r2SCAN+rVV10 shifted to the HSE06 gap gives triclinic C20H20MnN6O10 (P-1) a refractive index in the long-wavelength limit of 1.79, an ε_∞ of 3.21, a n(589 nm) of 1.49, an optical anisotropy Δn in the long-wavelength limit of 0.410, a Δn at 589 nm of 0.630 and a direct absorption edge (α = 1 μm⁻¹) of 1.79 eV. r2SCAN+rVV10 gives Rh2Ni4AlGe5 (I4/mmm) a density of electronic states g(E) within roughly 0.4 eV on either side of the Fermi level of 0.513 states/eV per atom. MS1 predicts that B19 WIr ((100)-plane biaxial strain: +0.75%) has a calculated VBM–CBM gap of 0.0 eV. HSE06 predicts that a Te dopant on a Se site in a sheet of cobalt monoselenide (sublattice concentration 1/18) has a calculated gap between the highest occupied and lowest unoccupied levels of 0.000 eV. r²SCAN predicts that cubic Ti3W (Fm-3m) has an unscreened Drude plasma energy of 6.12 eV, a lowest plasmon energy ħω_pl of 10.06 eV, an absorptance averaged over the solar spectrum in the opaque limit of 41 %, a luminous transmittance T_lum for a 10 nm thin film of 29 % and an average interband ε₂ between 800 and 2500 nm of 24. r²SCAN gives K4Pt2Se3S (C2) (remark: doubtful) a directional harmonic mean hole mass ⟨1/m_h*⟩⁻¹ of 1.603 mₑ. HSE06 gives LiMoO2 (C2/m) a largest magnitude of the magnetisation integrated over one Mo-centred atomic sphere of 1.56 Bohr magnetons. r2SCAN+SOC predicts that a Ca dopant on a Li site in rhombohedral LiRuO3 (R-3c) (sublattice concentration 1/8) (remark: doubtful: a missing or small moment may come from starting with too little spin, or none) has a density of electronic states g(E) within roughly 0.4 eV on either side of the Fermi level of 0.612 states/eV per atom.